Calculated properties

When Hf3TiSe7Te (P3m1) is calculated with PBEsol+DMFT, the electronic specific-heat coefficient γ is 3.60 mJ/(mol K²).
When SrMg2Sn (P4/nmm) is calculated with r2SCAN meta-GGA, the ΔE_hull is 117 meV atom⁻¹, the cohesive energy is 2.50 eV atom⁻¹, the electronic density of states at the Fermi level N(E_F) is 0.20 per eV per atom, the bare Sommerfeld coefficient is 1.88 mJ/(mol K²), the crystal density is 3.55 g/cm^3 and the formation energy with SOC is -0.385 eV atom⁻¹.
When Ti6SiN4 (Cmcm) is calculated with r2SCAN meta-GGA, the ΔE_hull is 35 meV atom⁻¹, the cohesive energy is 6.34 eV atom⁻¹, the electronic density of states at the Fermi level N(E_F) is 0.54 per eV per atom, the bare Sommerfeld coefficient is 14.1 mJ/(mol K²) and the crystal density is 5.05 g/cm^3.
We ran r2SCAN meta-GGA on FePdPtCu (I-4m2) and found that its ΔE_hull is 0.0 meV atom⁻¹, its cohesive energy is 4.84 eV atom⁻¹, its electronic density of states at the Fermi level N(E_F) is 0.40 per eV per atom, its bare Sommerfeld coefficient is 3.72 mJ/(mol K²), its crystal density is 12.86 g/cm^3 and its formation energy with SOC is -0.249 eV atom⁻¹.
When Sc4FeGa (P-1) is calculated with r2SCAN meta-GGA, the ΔE_hull is 88 meV atom⁻¹, the cohesive energy is 4.16 eV atom⁻¹, the electronic density of states at the Fermi level N(E_F) is 0.55 per eV per atom, the bare Sommerfeld coefficient is 7.80 mJ/(mol K²) and the crystal density is 4.08 g/cm^3.
We ran r2SCAN meta-GGA on WC-type ZrTe and found that its softest optical mode frequency at q = 0 (negative if unstable) is 197.4 cm⁻¹, its mean linear thermal expansivity at room temperature is 8.649 ppm/K, its Grüneisen constant γ at room temperature is 1.542, its constant-pressure heat capacity (Cp) at room temperature is 48.38 J/(mol K) and its S(298.15 K) is 69.52 J/(mol K).
When PaPu2ZrN4 (P2/m) is calculated with r2SCAN meta-GGA, the ΔE_hull is 5 meV atom⁻¹, the cohesive energy is 6.50 eV atom⁻¹, the electronic density of states at the Fermi level N(E_F) is 0.33 per eV per atom, the bare Sommerfeld coefficient is 6.16 mJ/(mol K²), the crystal density is 12.5 g/cm^3 and the formation energy with SOC is -1.793 eV atom⁻¹.
We ran r2SCAN meta-GGA on Ca3AgGe3 (C2/m) and found that its ΔE_hull is 0.0 meV atom⁻¹, its cohesive energy is 3.63 eV atom⁻¹, its electronic density of states at the Fermi level N(E_F) is 0.21 per eV per atom, its bare Sommerfeld coefficient is 3.50 mJ/(mol K²) and its crystal density is 4.52 g/cm^3.